DFT results

LDA (VWN) predicts that ordered AlSb₀.₇₅P₀.₂₅ (P-43m, cubic) (remark: doubtful: it includes the strain energy of another functional's geometry) has an energy of mixing from AlSb and AlP in the F-43m structure of 45.68 meV/atom.